Calculated properties

crystal  space group  method  volume of the unit cell [Å³]  number of atoms in the cell
Fe1 Mn2 Ni1  P4/mmm, no. 123  MEAM (force field)  94.84  8